| compound | theory | ν<sub>H</sub> | longitudinal acoustic velocity (polycrystalline average) [km/s] | shear sound speed (polycrystalline) [km/s] | elastic-constant Debye temperature T<sub>D</sub> [K] |
|---|---|---|---|---|---|
| Nowotny–Juza LiZnP | LDA | 0.193 | 6.327 | 3.901 | 522.9 |